At the r2SCAN+rVV10 level, the NdS(100)/SrCaSn(001) interface (remark: this method failed a lab check: work of separation) shows a W_sep of 0.81 J/m².
According to r2SCAN+rVV10, P21/c HfO2(10-1) on P4/ncc Sr3SiO5(100), fit 2 has a W_sep of 1.82 J/m², a shortest film–substrate distance of 2.05 angstrom and an interface dipole of 1.44 eV.
At the r2SCAN+rVV10 level, the Co2Si(001)/hexagonal La(0001) interface shows a W_sep of 3.28 J/m², a shortest film–substrate distance of 2.36 angstrom and a contact potential V_c of 1.53 eV.
At the r2SCAN+rVV10 level, the NiSi2(111)/hexagonal BN(0001) interface (remark: this method failed a lab check: work of separation) shows a W_sep of 0.352 J/m².
According to r2SCAN+rVV10, the monoclinic Ga2O3(100)/InGaP2(100) [zincblende (110)] interface has a W_sep of 0.51 J/m², a shortest film–substrate distance of 2.35 angstrom and an interface dipole of 0.32 eV.
According to r2SCAN+rVV10, the TiAl(110)/TbHg(110) interface has a W_sep of 2.19 J/m², a shortest film–substrate distance of 2.71 angstrom and a contact potential V_c of 0.47 eV.
At the r2SCAN+rVV10 level, the SiGe(110)/LaScO3(100) interface shows a W_sep of 1.89 J/m², a shortest film–substrate distance of 1.71 angstrom and an interface dipole of 2.24 eV.
According to r2SCAN+rVV10, the SiC(110) [F-43m]/GdAlO3(001) interface has a W_sep of 3.65 J/m², a shortest film–substrate distance of 1.68 angstrom and an interface dipole of 2.02 eV.
According to r2SCAN+rVV10, the monoclinic MoO2(10-1)/TaVO5(100) interface (remark: this method failed a lab check: work of separation) has a W_sep of 1.06 J/m².
According to r2SCAN+rVV10, the ScVO4(101)/HfSe3(001) interface has a W_sep of 0.38 J/m², a shortest film–substrate distance of 3.04 angstrom and an interface dipole of 0.49 eV.
According to r2SCAN+rVV10, F-43m CdTe(110) on P-4m2 HgCdTe2(100) [zincblende (110)], fit 2 has a W_sep of 0.74 J/m², a shortest cross-interface distance d_min of 2.82 angstrom and an interface dipole of 0.11 eV.
According to r2SCAN+rVV10, the Rb2Te(110)/tetragonal BaTiO3(210) interface, coincidence cell 2 has a W_sep of 0.822 J/m², a shortest film–substrate distance of 2.58 angstrom and an interface dipole of -0.876 eV.
According to r2SCAN+rVV10, the Al2O3(01−12) (corundum structure)–Cr(110) interface (remark: this method failed a lab check: a work of adhesion's change between two substrates) has a W_sep of 1.85 J/m², a work of adhesion (lesser of the work of separation and twice the metal surface energy) of 1.85 J/m² and a Young's contact angle of 114 deg. When Cr on Al2O3 is measured, the work of adhesion is 2.02 J/m² (single crystal, (0001) face, liquid metal).
At the r2SCAN+rVV10 level, the FePt(101)/LuRh2(111) interface shows a W_sep of 3.95 J/m², a shortest film–substrate distance of 2.60 angstrom and a contact potential V_c of -0.43 eV.
At the r2SCAN+rVV10 level, Fd-3m MgCu2(100) on Fm-3m SrF2(111) (remark: this method failed a lab check: work of separation) shows a W_sep of 0.669 J/m².
At the r2SCAN+rVV10 level, the FeSi(100)/Cu2ZnSiTe4(001) interface shows a W_sep of 1.87 J/m², a shortest film–substrate distance of 2.40 angstrom and an interface dipole of 0.494 eV.
At the r2SCAN+rVV10 level, I-4 Cu2ZnSnSe4(100) on P21/c Ca3WO6(001) shows a W_sep of 0.90 J/m², a shortest film–substrate distance of 1.86 angstrom and an interface dipole of 1.88 eV.
At the r2SCAN+rVV10 level, the MoC(10-10)/CrN(100) interface (remark: this method failed a lab check: work of separation) shows a W_sep of 3.26 J/m².
According to r2SCAN+rVV10, the LaSe(100)/GaP(100) interface (remark: this method failed a lab check: work of separation) has a W_sep of 1.37 J/m².
According to r2SCAN+rVV10, the ZrO2(100) (polar orthorhombic hafnia structure)–Ni(001) interface (remark: this method failed a lab check: a work of adhesion's change between two substrates) has a W_sep of 1.82 J/m², a work of adhesion (lesser of the work of separation and twice the metal surface energy) of 1.82 J/m² and a Young's contact angle of 112 deg. In the lab, Ni on ZrO2 shows a work of adhesion of 0.9 J/m² (liquid metal).
According to r2SCAN+rVV10, P63mc CdSe(0001)A on P63/mmc WSe2(0001) has a W_sep of 0.323 J/m², a shortest film–substrate distance of 3.35 angstrom and an interface dipole of 0.335 eV.
According to r2SCAN+rVV10, the MgTa2O6(101)/InGaZnO4(11-20) interface has a W_sep of 1.15 J/m², a shortest film–substrate distance of 1.85 angstrom and an interface dipole of 0.389 eV.
At the r2SCAN+rVV10 level, the SrNb2O6(101)/GeS(100) interface shows a W_sep of 0.37 J/m², a shortest film–substrate distance of 1.97 angstrom and an interface dipole of 0.61 eV.
At the r2SCAN+rVV10 level, Pm-3m NiAl(110) on P21/m TiS3(001) (remark: this method failed a lab check: work of separation) shows a W_sep of 1.07 J/m².